Computed values

1. SnPt2Zr2 (P42/mnm): r²SCAN net magnetic moment μ 0.00 μB per atom
2. NiBa2Cl6 (Fm-3m): PBE D_calc 4.00 g/cc, energy above the lowest-energy combination of other phases 70 meV per atom, energy of cohesion 3.81 eV atom⁻¹
3. Au2Mg2Ba3Te2 (R-3m): r2SCAN+rVV10 lowest principal plasma energy 0.17 eV, solar absorptance of a flat surface 56 %
4. ordered SnS0.6Se1.4 (Cm), ultrathin sheet, layer count 2: PBE+D3(BJ) cleaving energy 0.37 J/m^2
5. Li4AsCl (I41/amd): r²SCAN ΔHf -1.16 eV atom⁻¹
6. InAlN2 (P3m1): WC harmonic average of the effective mass of holes over crystal directions 0.388 m₀
7. beta-InCl: PBE D_calc 3.98 g/cc, energy above the lowest-energy combination of other phases -23 meV per atom, energy of cohesion 2.74 eV atom⁻¹; vs experimental value: density = 4.18 g/cm³ (red form); InCl (P213): cohesive energy = 2.95 eV per atom
8. c-BAs, under biaxial strain of +1.5% in the (001) plane: GFN1-xTB (tight binding) E(ε) − E(0) 5.761 meV per atom, avg. in-plane stress (+ = tension) 4.585 GPa